Computed values

Compound	Symmetry	Theory	Result
Pt9B	R3m	PBE	unit cell volume (hexagonal axes) 444.9 Å³; number of atoms in the cell 30
Ti4Pd15Au	P4/mmm	r2SCAN	unit cell volume (Z = 1) 298.8 Å³
Mn2Ni4PdPt	Pmm2, No. 25	r2SCAN	volume of the unit cell (Z = 1) 100.3 Å³; volume per atom 12.53 Å³
B1 scandium phosphide	-	PBEsol	cell volume (Z = 4) 144.4 Å³; volume per atom 18.05 Å³
AlCu	R-3m, No. 166	EAM (force field)	cell volume (hexagonal axes, 6 atoms) 77.90 Å³; volume per atom 12.98 Å³
C2N3Nb3Ta2	Amm2, No. 38	PBEsol	cell volume V (20 atoms) 217.7 Å³; volume per atom 10.88 Å³
Ag	Fm-3m	PBE	cell volume (4 atoms) 71.40 Å³
antiperovskite InLu3N	Pm-3m, No. 221	PET-OMat-S (machine-learned potential)	cell volume 102.6 Å³; number of formula units Z 1
BrFr4I5K2	C2/m, No. 12	r2SCAN	volume of the conventional unit cell 1304 Å³; number of atoms in the cell 24
PtV7	I4/mmm, No. 139	PBEsol	cell volume V 209.0 Å³; number of formula units Z 2
AsAu4Bi2Ca4P	P3m1, No. 156	PBEsol	conventional cell volume 274.6 Å³; number of formula units Z 1
La5NO2S4	C2/m, No. 12	HSE06	volume of the unit cell (48 atoms) 1056 Å³